DFT results

Li3SbS4 (lithium thioantimonate) (P-43m, cubic) / r2SCAN+rVV10 / net magnetic moment per f.u.: 0.00 μ_B
RbCoH3 (P63/mmc) / r²SCAN / total magnetic moment: 0.00 μB/formula unit